Simulation summary

Calculations on pyrochlore Tb2Ti2O7 with r2SCAN yield a strongest infrared line of 165 cm-1, a strongest infrared line's intensity of 4742 km/mol, a total infrared intensity of 19032 km/mol and a highest polar longitudinal frequency of 719 cm-1.

With WC, we obtain for In5As3S3 (Pmm2) (remark: doubtful: it includes the strain energy of another functional's geometry) an energy of formation of -0.35 eV per atom.